According to r2SCAN+rVV10, Ta(110) on LiTaO3(10−10) (lithium niobate structure) has an interface spacing of 1.29 Å.